Calculated properties

Task: estimate the r²SCAN result for PtRhNb (space group Cmcm, orthorhombic) (remark: metallic, and in good metals electrons carry most of the heat).
Answer: B/G ratio 2.61, longitudinal acoustic velocity 5.17 km s⁻¹, transverse speed of sound 2.60 km s⁻¹, mean acoustic wave velocity 2.92 km s⁻¹, TD 348 K and minimum phonon thermal conductivity 0.93 W/m·K

Task: estimate the r²SCAN result for SnAlNb4C2 (space group P-6m2, hexagonal).
Answer: second-order elastic constant C11 293 GPa, second-order elastic constant C12 91.9 GPa, second-order elastic constant C13 131 GPa, second-order elastic constant C33 276 GPa and second-order elastic constant C44 123 GPa

Task: estimate the r2SCAN+D3(BJ) result for Bi2SrO4 (space group C2/m, monoclinic) (-0.75% (100) biaxial strain) (remark: without LO-TO splitting).
Answer: ω_max(Γ) 678 1/cm

Q: What does r²SCAN give for MnEuNaH6 (space group F-43m, cubic)?
A: The enthalpy of formation is -0.4 eV atom⁻¹.

Task: estimate the r2SCAN+rVV10 result for AlBe2AgTe4 (space group I-4, tetragonal).
Answer: calculated density 5.30 g/cm^3, ΔE vs. competing phases 30 meV atom⁻¹ and E_coh 3.49 eV atom⁻¹

Q: What does HSE06 give for a complex of a missing N atom and an Al-for-Si substitution (v_N–Al_Si) in β-Si3N4 (remark: shallow levels aren't counted)?
A: The highest stable charge state q_max is 2 e and the lowest stable q is -2 e.

Task: estimate the HSE06 result for WTaCaO6 (space group P42nm, tetragonal).
Answer: computed minimum vertical gap between the valence and conduction bands 1.51 eV

Q: What does PBEsol give for Al5InAs3P3 (space group P3m1, trigonal)?
A: The orientationally averaged effective hole mass (harmonic average) is 0.279 m0.

Task: estimate the r2SCAN+U result for Co2CaBa2O6 (space group R-3m, rhombohedral).
Answer: DOS effective mass md* of the conduction band 41 m0, effective density of states at the conduction band edge at 300 K 6.5e+21 cm^-3, energy separation to the next conduction band of the same spin 0.00 eV, hole eff. mass 2.2 m0, hole DOS mass mdh 5.5 m0 and valence-band effective DOS at 300 K 3.2e+20 cm^-3

Task: estimate the r²SCAN result for InHf3 (space group Pm-3m, cubic).
Answer: Vzz(Hf) -14.9 ×10²¹ V/m², asymmetry parameter η of the Hf EFG tensor 0.00, unsigned quadrupole coupling constant (QCC) of Hf 1215 MHz, max. NQR freq. (Hf) 260 MHz and Vzz(In) 0.00 ×10²¹ V/m²

Q: What does optB88-vdW give for TiZrBr8 (space group P2, monoclinic) (remark: doubtful)?
A: The CBM effective mass is 3.95 m0.

Task: estimate the r²SCAN result for Nb4As3 (space group Cmcm).
Answer: shear modulus G 84.5 GPa, Poisson ratio 0.29, calculated density 8.08 g/cm^3, B 170 GPa and B/G ratio 2.04

Task: estimate the HSE06 result for C8H6Br2O (space group P212121, orthorhombic).
Answer: computed minimum vertical gap between the valence and conduction bands 4.12 eV and computed energy gap including spin-orbit interaction 4.11 eV

Task: estimate the r2SCAN+rVV10 result for Al3AsSe3 (space group Cm) (at 600 K).
Answer: frequency ω at which the normalized cumulative κL reaches 50% 52 1/cm and frequency ω at which the normalized cumulative κL reaches 90% 118 1/cm

Task: estimate the r²SCAN result for FeSr2N2 (space group C2/m, monoclinic).
Answer: effective hole mass parallel to a 1.0 m0, mh* along b 3.6 m0 and mh* (⊥ ab plane) 32 m0

Task: estimate the r²SCAN result for PbSn2Cu3 (space group R32, rhombohedral) (at the lattice parameters of Ir3Sn2Pb) (remark: doubtful).
Answer: density of states within about 0.4 eV of the Fermi energy 0.353 states/eV per atom

Task: estimate the PBE0 result for C on O's site in beta-Ga2O3 (space group C2/m).
Answer: E(+4/0) - E_VBM 2.68 eV, E(0/-1) - E_VBM 4.07 eV and E(-1/-2) - E_VBM 4.36 eV

Q: What does r²SCAN give for the 193Ir Mössbauer spectrum of ZnIr2CoSc4 (space group R-3m, rhombohedral)?
A: The Ir isomer shift relative to Ir metal is 2.03 mm/s.

Q: What does HSE06 give for Mg2SrH6 (space group P-31m, trigonal)?
A: The computed Eg^dir is 4.027 eV.

Task: estimate the r²SCAN result for AlScMnYO6 (space group P31m, trigonal) (remark: the magnetic order is undecided).
Answer: maximum atomic magnetic moment μ_max 3.15 μ_B, volume magnetization μ0M 0.14 T and energy change from FM to the most stable non-FM ordering -91 meV per magnetic atom

Task: estimate the PBEsol result for NbZrCGe (space group P-3m1, trigonal).
Answer: wavenumber of the lowest-lying optical phonon at the Brillouin zone centre (negative if imaginary) 89.43 1/cm, 300 K lattice-scattering resistivity in the basal plane 19.68 micro-ohm cm, phonon-limited resistivity along the c axis at 300 K 41.04 micro-ohm cm, electron-phonon mass enhancement parameter λ 0.392 and 300 K electron mean free path 6.985 nm

Q: What does vdW-DF-cx give for AlIn3ScN5 (space group Imm2, orthorhombic) (ε_biax = +3% in the (001) plane, all other strains zero)?
A: The computed energy gap is 0.4 eV.

Task: estimate the SOGGA result for AlZnZr2 (space group P4/mmm, tetragonal).
Answer: bulk modulus K 113 GPa

Task: estimate the WC result for KNa2Au3SbAs (space group R3m).
Answer: enthalpy of formation -0.4 eV atom⁻¹